Calculated properties

We ran r2SCAN with spin–orbit coupling on positive charge carriers (holes) in tetragonal ReNCl4 (space group #79) (remark: The undoped crystal's own electrons and holes change the coefficient by 10 μV/K or more up to 10¹⁹ per cm³ at 900 K, and the second set's often at heavier doping and lower temperature too. Those values hang on the gap, and on giving electrons and holes the same relaxation time. r2SCAN usually makes a gap too narrow. HSE06 gives these bands a gap of 1.87 eV) and found that its thermopower S with 1e+18 carriers/cm³ at 300 K is 718 μV K⁻¹, its thermopower S with 1e+19 carriers/cm³ at 300 K is 520 μV K⁻¹, its thermopower S with 1e+20 carriers/cm³ at 300 K is 326 μV K⁻¹ and its thermopower S with 1e+21 carriers/cm³ at 300 K is 161 μV K⁻¹.
We ran HSE06 with spin–orbit coupling on conduction electrons in monoclinic Ba3SrCa2Te6 (space group #12) and found that its thermopower S with 1e+18 carriers/cm³ at 300 K is -481 μV K⁻¹, its thermopower S with 1e+19 carriers/cm³ at 300 K is -286 μV K⁻¹, its thermopower S with 1e+20 carriers/cm³ at 300 K is -115 μV K⁻¹ and its thermopower S with 1e+21 carriers/cm³ at 300 K is -28 μV K⁻¹.
When conduction electrons in trigonal LaCuZnP2 (space group #156) is calculated with r2SCAN with spin–orbit coupling (remark: The undoped crystal's own electrons and holes change the coefficient by 10 μV/K or more up to 10¹⁸ per cm³ at 300 K, up to 10¹⁹ at 600 K and up to 10²⁰ at 900 K, and the second set's often at heavier doping and lower temperature too. Those values hang on the gap, and on giving electrons and holes the same relaxation time. r2SCAN usually makes a gap too narrow. HSE06 gives these bands a gap of 0.48 eV), the thermopower S with 1e+18 carriers/cm³ at 300 K is -463 μV K⁻¹, the thermopower S with 1e+19 carriers/cm³ at 300 K is -296 μV K⁻¹, the thermopower S with 1e+20 carriers/cm³ at 300 K is -123 μV K⁻¹ and the thermopower S with 1e+21 carriers/cm³ at 300 K is -34 μV K⁻¹.
When conduction electrons in hexagonal La3AuSnS7 (space group #173) is calculated with r2SCAN with spin–orbit coupling, the thermopower S with 1e+18 carriers/cm³ at 300 K is -634 μV K⁻¹, the thermopower S with 1e+19 carriers/cm³ at 300 K is -436 μV K⁻¹, the thermopower S with 1e+20 carriers/cm³ at 300 K is -245 μV K⁻¹ and the thermopower S with 1e+21 carriers/cm³ at 300 K is -70 μV K⁻¹.
We ran r2SCAN with spin–orbit coupling on conduction electrons in monoclinic Y4Te3Se2S2 (space group #12) and found that its thermopower S with 1e+18 carriers/cm³ at 300 K is -509 μV K⁻¹, its thermopower S with 1e+19 carriers/cm³ at 300 K is -315 μV K⁻¹, its thermopower S with 1e+20 carriers/cm³ at 300 K is -160 μV K⁻¹ and its thermopower S with 1e+21 carriers/cm³ at 300 K is -70 μV K⁻¹.
We ran HSE06 with spin–orbit coupling on electrons in Ca3Si2P4 (space group P21/c) and found that its thermopower S with 1e+18 carriers/cm³ at 300 K is -534 μV K⁻¹, its thermopower S with 1e+19 carriers/cm³ at 300 K is -337 μV K⁻¹, its thermopower S with 1e+20 carriers/cm³ at 300 K is -150 μV K⁻¹ and its thermopower S with 1e+21 carriers/cm³ at 300 K is -37 μV K⁻¹.
We ran r2SCAN with spin–orbit coupling on positive charge carriers (holes) in hexagonal ordered W0.75Mo0.25Te0.5Se1.5 (space group #187) (remark: The undoped crystal's own electrons and holes change the coefficient by 10 μV/K or more up to 10¹⁸ per cm³ at 600 K and up to 10¹⁹ at 900 K, and the second set's often at heavier doping and lower temperature too. Those values, of which some even have their sign reversed, hang on the gap, and on giving electrons and holes the same relaxation time. r2SCAN usually makes a gap too narrow. HSE06 gives these bands a gap of 1.08 eV) and found that its thermopower S with 1e+18 carriers/cm³ at 300 K is 604 μV K⁻¹, its thermopower S with 1e+19 carriers/cm³ at 300 K is 406 μV K⁻¹, its thermopower S with 1e+20 carriers/cm³ at 300 K is 206 μV K⁻¹ and its thermopower S with 1e+21 carriers/cm³ at 300 K is 31 μV K⁻¹.
We ran r2SCAN with spin–orbit coupling on positive charge carriers (holes) in orthorhombic MgZnPtO4 (space group #74) and found that its thermopower S with 1e+18 carriers/cm³ at 300 K is 581 μV K⁻¹, its thermopower S with 1e+19 carriers/cm³ at 300 K is 384 μV K⁻¹, its thermopower S with 1e+20 carriers/cm³ at 300 K is 195 μV K⁻¹ and its thermopower S with 1e+21 carriers/cm³ at 300 K is 61 μV K⁻¹.
When conduction electrons in rhombohedral NaInO2 (space group #166) is calculated with HSE06 with spin–orbit coupling, the thermopower S with 1e+18 carriers/cm³ at 300 K is -342 μV K⁻¹, the thermopower S with 1e+19 carriers/cm³ at 300 K is -158 μV K⁻¹ and the thermopower S with 1e+20 carriers/cm³ at 300 K is -44 μV K⁻¹.
When holes in Ba2Ta2O7 (space group Cmcm) is calculated with r2SCAN with spin–orbit coupling, the thermopower S with 1e+18 carriers/cm³ at 300 K is 656 μV K⁻¹, the thermopower S with 1e+19 carriers/cm³ at 300 K is 459 μV K⁻¹, the thermopower S with 1e+20 carriers/cm³ at 300 K is 271 μV K⁻¹ and the thermopower S with 1e+21 carriers/cm³ at 300 K is 123 μV K⁻¹.
We ran r2SCAN with spin–orbit coupling on conduction electrons in orthorhombic CuS (remark: The undoped crystal's own electrons and holes change the coefficient by 10 μV/K or more up to 10²¹ per cm³ at 300 K, up to 10²¹ at 600 K and up to 10²¹ at 900 K, and the second set's often at heavier doping and lower temperature too. Those values, of which some even have their sign reversed, hang on the overlap, and on giving electrons and holes the same relaxation time. r2SCAN can close a real gap. HSE06 gives these bands no gap) and found that its thermopower S with 1e+18 carriers/cm³ at 300 K is 8 μV K⁻¹, its thermopower S with 1e+19 carriers/cm³ at 300 K is 8 μV K⁻¹, its thermopower S with 1e+20 carriers/cm³ at 300 K is 8 μV K⁻¹ and its thermopower S with 1e+21 carriers/cm³ at 300 K is 9 μV K⁻¹.
We ran HSE06 with spin–orbit coupling on positive charge carriers (holes) in rhombohedral ordered Hg0.5Cd0.5O (space group #166) and found that its thermopower S with 1e+18 carriers/cm³ at 300 K is 728 μV K⁻¹, its thermopower S with 1e+19 carriers/cm³ at 300 K is 530 μV K⁻¹, its thermopower S with 1e+20 carriers/cm³ at 300 K is 334 μV K⁻¹ and its thermopower S with 1e+21 carriers/cm³ at 300 K is 150 μV K⁻¹.
We ran r2SCAN with spin–orbit coupling on conduction electrons in orthorhombic Bi(HSeO3)(SeO3) (space group #36) and found that its thermopower S with 1e+18 carriers/cm³ at 300 K is -539 μV K⁻¹, its thermopower S with 1e+19 carriers/cm³ at 300 K is -342 μV K⁻¹, its thermopower S with 1e+20 carriers/cm³ at 300 K is -161 μV K⁻¹ and its thermopower S with 1e+21 carriers/cm³ at 300 K is -45 μV K⁻¹.
When holes in AuSiAs (space group C2) is calculated with HSE06 with spin–orbit coupling, the thermopower S with 1e+18 carriers/cm³ at 300 K is 457 μV K⁻¹, the thermopower S with 1e+19 carriers/cm³ at 300 K is 272 μV K⁻¹, the thermopower S with 1e+20 carriers/cm³ at 300 K is 135 μV K⁻¹ and the thermopower S with 1e+21 carriers/cm³ at 300 K is 45 μV K⁻¹.
When conduction electrons in orthorhombic ThAs2 (space group #62) is calculated with r2SCAN with spin–orbit coupling (remark: The undoped crystal's own electrons and holes change the coefficient by 10 μV/K or more up to 10²⁰ per cm³ at 300 K, up to 10²⁰ at 600 K and up to 10²⁰ at 900 K, and the second set's often at heavier doping and lower temperature too. Those values, of which some even have their sign reversed, hang on the overlap, and on giving electrons and holes the same relaxation time. r2SCAN can close a real gap. HSE06 gives these bands no gap), the thermopower S with 1e+18 carriers/cm³ at 300 K is 19 μV K⁻¹, the thermopower S with 1e+19 carriers/cm³ at 300 K is 16 μV K⁻¹, the thermopower S with 1e+20 carriers/cm³ at 300 K is -15 μV K⁻¹ and the thermopower S with 1e+21 carriers/cm³ at 300 K is -29 μV K⁻¹.
When conduction electrons in tetragonal BaMgGe (space group #129) is calculated with r2SCAN with spin–orbit coupling (remark: The undoped crystal's own electrons and holes change the coefficient by 10 μV/K or more up to 10²⁰ per cm³ at 300 K, up to 10²⁰ at 600 K and up to 10²⁰ at 900 K, and the second set's often at heavier doping and lower temperature too. Those values, of which some even have their sign reversed, hang on the overlap, and on giving electrons and holes the same relaxation time. r2SCAN can close a real gap. HSE06 gives these bands no gap), the thermopower S with 1e+18 carriers/cm³ at 300 K is 14 μV K⁻¹, the thermopower S with 1e+19 carriers/cm³ at 300 K is 14 μV K⁻¹, the thermopower S with 1e+20 carriers/cm³ at 300 K is 11 μV K⁻¹ and the thermopower S with 1e+21 carriers/cm³ at 300 K is -18 μV K⁻¹.
We ran HSE06 with spin–orbit coupling on conduction electrons in rhombohedral InIrSe3 (space group #148) and found that its thermopower S with 1e+18 carriers/cm³ at 300 K is -252 μV K⁻¹, its thermopower S with 1e+19 carriers/cm³ at 300 K is -95 μV K⁻¹ and its thermopower S with 1e+20 carriers/cm³ at 300 K is -33 μV K⁻¹.
We ran HSE06 with spin–orbit coupling on electrons in CaBiCuS3 (space group P21/m) and found that its thermopower S with 1e+18 carriers/cm³ at 300 K is -504 μV K⁻¹, its thermopower S with 1e+19 carriers/cm³ at 300 K is -307 μV K⁻¹, its thermopower S with 1e+20 carriers/cm³ at 300 K is -122 μV K⁻¹ and its thermopower S with 1e+21 carriers/cm³ at 300 K is -23 μV K⁻¹.
When positive charge carriers (holes) in rhombohedral ScIr3Si7 (space group #167) is calculated with HSE06 with spin–orbit coupling, the thermopower S with 1e+18 carriers/cm³ at 300 K is -38 μV K⁻¹, the thermopower S with 1e+19 carriers/cm³ at 300 K is -11 μV K⁻¹ and the thermopower S with 1e+20 carriers/cm³ at 300 K is 37 μV K⁻¹.
We ran HSE06 with spin–orbit coupling on holes in La2W2O9 (space group P-1) and found that its thermopower S with 1e+18 carriers/cm³ at 300 K is 658 μV K⁻¹, its thermopower S with 1e+19 carriers/cm³ at 300 K is 460 μV K⁻¹, its thermopower S with 1e+20 carriers/cm³ at 300 K is 264 μV K⁻¹ and its thermopower S with 1e+21 carriers/cm³ at 300 K is 80 μV K⁻¹.
When positive charge carriers (holes) in cubic Hg3BeTe4 (space group #215) is calculated with HSE06 with spin–orbit coupling, the thermopower S with 1e+18 carriers/cm³ at 300 K is 491 μV K⁻¹, the thermopower S with 1e+19 carriers/cm³ at 300 K is 295 μV K⁻¹, the thermopower S with 1e+20 carriers/cm³ at 300 K is 118 μV K⁻¹ and the thermopower S with 1e+21 carriers/cm³ at 300 K is 30 μV K⁻¹.